Compound	Space group	Case	Method	Result
Hf4CuSi4	C2/m	-	r²SCAN	density of states at the Fermi level with spin-orbit coupling 0.34 per eV per atom; cohesive energy with SOC 5.97 eV per atom
Sr₃In₂P₄	Pnnm, orthorhombic	Inᵢ defect	HSE06	triple donor level (3+/2+) above Ev 0.61 eV; triple donor level (3+/2+) below Ec 0.72 eV; double donor level (2+/+) above Ev 0.61 eV; double donor level (2+/+) below Ec 0.72 eV; donor level (+/0) above Ev 1.32 eV; donor level (+/0) below Ec 0.01 eV